DFT results

With MACE-MPA-0 (machine-learned potential), we obtain for Ga3B4P7 [I-4m2] (at 3 GPa) a softest optical mode frequency at q = 0 (negative if unstable) of 71.40 cm⁻¹. Calculations on LiSTeY [P3m1] with r²SCAN yield a softest optical mode frequency at q = 0 (negative if unstable) of 98.95 cm⁻¹. Calculations on MgCd2S3 [P3m1] with r²SCAN yield a softest optical mode frequency at q = 0 (negative if unstable) of 28.30 cm⁻¹. Calculations on AgGa2SbTe2 [I-4m2] with r²SCAN yield a softest optical mode frequency at q = 0 (negative if unstable) of 33.00 cm⁻¹. With PBEsol, we obtain for Cu2SnTe3 [Imm2] a softest optical mode frequency at q = 0 (negative if unstable) of 45.49 cm⁻¹. With r²SCAN, we obtain for HgLaMg2P3 [P6_3/mmc] a softest optical mode frequency at q = 0 (negative if unstable) of 23.07 cm⁻¹. Calculations on Nb3TiRh2 [P4mm] (on the lattice of Hf3TiRh2) with PBEsol yield a softest optical mode frequency at q = 0 (negative if unstable) of 42.24 cm⁻¹. With PET-MAD-S 1.6 (machine-learned potential), we obtain for AuH2Rb [R-3m] (remark: doubtful: it relaxed to a cell whose proportions differ from the given one's by over 8%) a softest optical mode frequency at q = 0 (negative if unstable) of 60.38 cm⁻¹. With r²SCAN, we obtain for β-dialuminium titanium pentaoxide [Cmcm] a softest optical mode frequency at q = 0 (negative if unstable) of 166.7 cm⁻¹, a lattice thermal conductivity (κ_xx + κ_yy + κ_zz)/3 at 300 K of 12.87 W m-1 K-1 and a directionally averaged lattice thermal conductivity at 300 K without isotope scattering of 12.90 W m-1 K-1. Experiment gives Al2TiO5 (Cmcm) a thermal conductivity of 2 W/(m K). With PBEsol, we obtain for Si2SnGe [Cc] (+2% uniaxial strain along [001]) a softest optical mode frequency at q = 0 (negative if unstable) of 70.21 cm⁻¹. Calculations on ordered Hg0.5Zn0.5S [R3m] with PBEsol yield a softest optical mode frequency at q = 0 (negative if unstable) of 38.39 cm⁻¹, a lattice thermal conductivity (κ_xx + κ_yy + κ_zz)/3 at 300 K of 2.413 W m-1 K-1, a phonon thermal conductivity κ_ph in the plane normal to c at 300 K of 2.728 W m-1 K-1 and a directionally averaged lattice thermal conductivity at 300 K without isotope scattering of 2.455 W m-1 K-1. Calculations on Bi2SbY3 [P-3m1] with r²SCAN yield a softest optical mode frequency at q = 0 (negative if unstable) of 70.00 cm⁻¹.